Computed values

Crystal; Space group; Case; Method; Volume [Å³ per atom]
lanthanum oxysulphate; No. 15; -; revTPSS; 13.8
In3Te4; R-3m; -; HSE06+D3(BJ); 29.0
TlBaPaS4; No. 107; -; r2SCAN+rVV10; 30.5
NaBa4Y2B8O18Cl3; No. 102; -; r²SCAN; 15.0
Ta6C3N; No. 146; -; r²SCAN; 12.7
Ba2SrMg; No. 123; -; PET-MAD-S 1.6 (machine-learned potential); 51.7
TaRe2MoP4; No. 156; -; GGA-PBEsol; 14.3
Cu2Co3O4; No. 29; -; r2SCAN+U; 12.0
Sn2C; I-4m2; -; r²SCAN; 22.0
Mg3ZnO4; No. 47; -; GGA-PBEsol; 9.4
SnSi3; P-3m1; +4.5% uniaxial strain along [0001]; PET-OMAD-S (machine-learned potential); 23.9
Ti3Ta2NbW3Al3; No. 44; -; r²SCAN; 16.4